Calculated properties

Sr₂TlAsTe₄ [Cm] by r2SCAN+rVV10 -> unit cell volume (Z = 2) 563.5 Å³
nitrate of potash (KNO₃) [C2/c] by r2SCAN -> cell volume V (Z = 4) 311.6 Å³, volume per atom 15.58 Å³
V₂TaN₃ [P-6m2] by PET-MAD-S 1.6 (machine-learned potential) -> unit cell volume (Z = 1) 56.12 Å³, volume per atom 9.353 Å³
Nb₂TiHfSc₄Ge₄ [I-42m] by PBEsol -> cell volume V (24 atoms) 448.7 Å³
ZrSeTe [P21/m] by r2SCAN+D3(BJ) -> volume of the unit cell 172.5 Å³, number of formula units Z 2, volume per atom 28.75 Å³
VGa₂O₄ [Imma] by HSE06 -> volume of the unit cell 290.9 Å³, number of atoms in the cell 28
cubic Hf3N4 [I-43d] by LAK -> cell volume (Z = 4) 308.0 Å³, volume per atom 11.00 Å³
GaAl₃Mg₄Te₄Se₆ [Cm] by rev-vdW-DF2 -> unit cell volume 928.9 Å³, number of formula units Z 2
Hf2VSb3 [Cmcm] by PBE -> cell volume 515.0 Å³, number of formula units Z 4
Ca2AuGa5 [Cmcm] by r2SCAN -> unit cell volume (32 atoms) 649.9 Å³
In₃Ag₄Cu [P-6m2] by PET-OMat-S (machine-learned potential) -> unit cell volume (8 atoms) 163.8 Å³, volume per atom 20.47 Å³
C2N2O [Cmce] by optPBE-vdW -> volume of the conventional unit cell 686.4 Å³, number of atoms in the cell 40
RuTa₃ [P4/mmm] by r2SCAN -> unit-cell volume 67.43 Å³, number of atoms in the cell 4, volume per atom 16.86 Å³
In₃PAsSb [P3m1] by PET-OMat-S (machine-learned potential) -> volume of the conventional unit cell 184.7 Å³, number of formula units Z 1
Au₃Ba₂ [R-3m] by HSE06 -> volume of the unit cell (hexagonal axes) 491.5 Å³, number of formula units Z 3
In₂Mn₃Si [Cmmm] by HSEsol (remark: doubtful) -> unit cell volume (12 atoms) 218.7 Å³, volume per atom 18.23 Å³